Computed values

Compound, Space group, System, Method, Result, measured
SrAgAs, P63/mmc, -, GGA-PBEsol, Voigt–Reuss–Hill shear modulus 35.00 GPa; VRH-averaged elastic modulus E 87.00 GPa; ΔE relative to P-6m2 -44.61 meV atom⁻¹; νH 0.243; isotropic aggregate VP 4.071 km s⁻¹; transverse elastic wave velocity in the polycrystal 2.373 km s⁻¹, -
Ba4O10Ti3, I4/mmm, p-type transport, r2SCAN + SOC, peak τ-scaled power factor σS²/τ at 300 K 18 ×10¹⁰ W/(m K² s); peak τ-scaled power factor σS²/τ at 600 K 34 ×10¹⁰ W/(m K² s); peak τ-scaled power factor σS²/τ at 900 K 43 ×10¹⁰ W/(m K² s), -
Ce2CsTe6, Amm2, -, r2SCAN+rVV10, average partial charge on cesium by Bader partitioning 0.78 e; average partial charge on cerium by Bader partitioning 1.66 e; average partial charge on tellurium by Bader partitioning -0.68 e, -
RhSnTh, P-62m, -, r2SCAN meta-GGA, D(EF) 0.22 per eV per atom, -
KRbS2SeV, C2/m, -, r2SCAN+rVV10, E(VB) − E(VB−1) 1.08 eV, -
PdSn2Y, P4/nmm, -, r2SCAN meta-GGA, width of the photon-energy range with hyperbolic dispersion 0.00 eV; mean imaginary part of the interband dielectric function from 800 to 2500 nm 51, -
GeInSe, R-3m, p-type transport, HSE06 + SOC, thermoelectric power at 300 K and a carrier density of 1e+18 cm⁻³ 377 μV K⁻¹; thermoelectric power at 300 K and a carrier density of 1e+19 cm⁻³ 192 μV K⁻¹; thermoelectric power at 300 K and a carrier density of 1e+20 cm⁻³ 62 μV K⁻¹, -
Ta2VSe4S2, R3m, -, r2SCAN+rVV10, 11 component of the elastic stiffness tensor in Voigt notation 167 GPa; 12 component of the elastic stiffness tensor in Voigt notation 50.4 GPa; 13 component of the elastic stiffness tensor in Voigt notation 10.1 GPa; 33 component of the elastic stiffness tensor in Voigt notation 50.2 GPa; 44 component of the elastic stiffness tensor in Voigt notation 10.2 GPa; 14 component of the elastic stiffness tensor in Voigt notation 0.7 GPa, -
Hf5InZn4, P4/mmm, -, r2SCAN meta-GGA, 11 component of the elastic stiffness tensor in Voigt notation 153 GPa; 12 component of the elastic stiffness tensor in Voigt notation 99.1 GPa; 13 component of the elastic stiffness tensor in Voigt notation 110 GPa; 33 component of the elastic stiffness tensor in Voigt notation 133 GPa; 44 component of the elastic stiffness tensor in Voigt notation 81.0 GPa; 66 component of the elastic stiffness tensor in Voigt notation 77.1 GPa, -
CoNiIr, Cmcm, -, r2SCAN meta-GGA, on-site magnetic moment m_Co 2.05 μ_B; on-site magnetic moment m_Ni 0.85 μ_B; on-site magnetic moment m_Ir 0.69 μ_B, -
rock salt OSr, -, at 600 kelvin, r2SCAN meta-GGA, median mean free path of heat-carrying phonons 37 nm; median group velocity of heat-carrying phonons 3.2 km s⁻¹; median lifetime of heat-carrying phonons 11 ps, -
Pt3V2, I4/mmm, -, r2SCAN meta-GGA, total DOS at the Fermi energy calculated with SOC 0.63 per eV per atom; cohesive energy including spin-orbit coupling 5.54 eV atom⁻¹, -
wurtzite BeO, -, "+2% uniaxial deformation along [1-100], cell otherwise fixed", GW (G₀W₀@HSE06), calculated energy gap 10.96 eV, unstrained BeO (P63mc): band gap = 10.6 eV
SSe4Zn5, R3m, "Li on the Zn site, Wyckoff position 3a (0, 0, 0)", r2SCAN with HSE06 band edges, trap level Et − Ev (0/-) 0.11 eV; trap depth Ec − Et (0/-) 2.34 eV, -
ZnMnIn4S8, Cm, -, r2SCAN+rVV10, bulk-to-shear modulus ratio 2.32; compressional wave velocity 4.09 km s⁻¹; shear-wave speed cs 2.14 km s⁻¹; average sound velocity 2.39 km s⁻¹; Debye temperature θD 250 K; minimum lattice thermal conductivity κ_min 0.57 W/m-K, -
Cd4S3Se, Pmn21, Si on the Se site, "the study of a defect (r2SCAN+rVV10, against HSE06's band edges)", "defect formation energy E_f (EF at midgap, most favorable chemical potentials) 2.85 eV", -